Simulation summary

Q: What does r²SCAN give for BaSrCdSb2 [Cmc21]?
A: The unit-cell volume (Z = 4) is 715.8 Å³.

Task: estimate the PET-OMat-S (machine-learned potential) result for zirconium carbide [P63/mmc].
Answer: unit-cell volume 52.40 Å³, number of atoms in the cell 4 and volume per atom 13.10 Å³

Q: What does PBE give for PtCu2Al3 [Fmm2]?
A: The unit-cell volume is 348.8 Å³ and the number of formula units Z is 4.

Task: estimate the CHGNet 0.3.0 (machine-learned potential) result for zinc germanium nitride [P3m1].
Answer: unit-cell volume (4 atoms) 48.05 Å³